Computed values

formula, symmetry, case, functional, valence band maximum below the vacuum level [eV]
monoclinic CuLaSe2, No. 14, (11-1) surface, r2SCAN, 4.9